Simulation summary

formula & space group & case & method & calculated bandgap [eV] & observed \\
\hline
tetragonal Au1 F4 Na1 & P4/mmm & - & HSE03 & 0.00 & - \\
monoclinic Li2 Na2 O4 Pt1 & C2/m & - & DFT-HSE06 & 3.11 & - \\
rhombohedral Ge2 Ni1 Y1 & R$\bar{3}$m & - & r2SCAN+rVV10 & 0.00 & - \\
orthorhombic Ni4 Si4 Y3 & Immm & - & DFT-r2SCAN & 0.00 & - \\
tetragonal Nb4 Ti4 Zn1 & I4/mmm & - & DFT-r2SCAN & 0.00 & - \\
tetragonal ordered CsMg$_{0.5}$Zn$_{0.5}$P & P$\bar{4}$m2 & - & DFT-HSE06 & 1.52 & - \\
rhombohedral ordered In$_{0.4}$Al$_{0.6}$As$_{0.8}$Sb$_{0.2}$ & R3m & - & DFT-HSE06 & 1.06 & - \\
rhombohedral B2 O6 Sn1 Ti1 & R$\bar{3}$ & (11$\bar{2}$0) plane strained biaxially by -0.8% & HISS & 3.56 & - \\
tetragonal Cu1 Gd1 O1 S1 & P4/nmm & - & DFT-HSE06 & 2.76 & - \\
triclinic Mg1 O12 V5 & P1 & - & DFT-HSE06 & 2.05 & - \\
cubic Ag3 Al1 & Pm$\bar{3}$m & - & DFT-r2SCAN & 0.00 & - \\
monoclinic Pd3 Sn4 & C2/m & - & DFT-r2SCAN & 0.00 & - \\
Na3B3O5(OH)2 & Pnma & - & DFT-HSE06 & 6.41 & - \\
tetragonal ordered ZnTe$_{0.8}$Se$_{0.2}$ & I$\bar{4}$ & - & G0W0 with spin-orbit coupling & 2.18 & - \\
trigonal Ag1 S2 Y1 & P3m1 & - & DFT-HSE06 & 3.14 & - \\
orthorhombic Co1 P1 Sb1 & Pbca & - & DFT-HSE06 & 0.83 & - \\
tetragonal La2 O2 Sc4 Si3 & I4/mmm & - & DFT-r2SCAN & 0.00 & - \\
cubic Cu3 Li3 P4 W1 & P$\bar{4}$3m & - & r2SCAN+rVV10 & 1.25 & - \\
hexagonal Au3 Cu2 Zn3 & P$\bar{6}$2m & (10$\bar{1}$0) surface plane, t$_{film}$ = 6.0 Å & DFT (LDA) & 0.00 & - \\
cubic Mg1 N4 Zr3 & Pm$\bar{3}$m & - & DFT-HSE06 & 0.00 & - \\
rhombohedral Au1 Br2 Li1 & R$\bar{3}$m & - & QSGW & 5.78 & - \\
TlAlSb2 & I-42d & - & HSE06+D3 & 0.72 & - \\
tetragonal Mn2 N1 & P4$_2$/mnm & - & DFT-r2SCAN & 0.00 & - \\
MgCr2SnO6 & R3 & - & TASK & 1.81 & - \\
tetragonal ordered MgS$_{0.25}$Se$_{0.75}$ & I$\bar{4}$2m & - & LDA+SOC & 2.42 & - \\
monoclinic As1 Bi1 O3 & P2$_1$/c & - & DFT-HSE06 & 3.94 & - \\
BGO (Bi$_4$Ge$_3$O$_{12}$) & - & - & DFT-HSE06 & 4.96 & band gap = 4.1 eV (eulytite, 298 K, approximate) \\
monoclinic CH$_3$Br & P2$_1$/c & - & HSE06+D3(BJ) & 5.63 & - \\
tetragonal Au5 P1 Si1 & P4/mmm & - & r2SCAN+rVV10 & 0.00 & - \\
orthorhombic C3 Ca3 Se1 & Cmmm & - & DFT-HSE06 & 1.01 & - \\
Cs3AuGe4 & Pmmn & -1.5% uniaxial strain along [010], other dimensions held & DFT-PBEsol & 0.87 & - \\
triclinic C$_8$H$_8$N$_2$O & P$\bar{1}$ & - & r2SCAN+rVV10 & 2.72 & - \\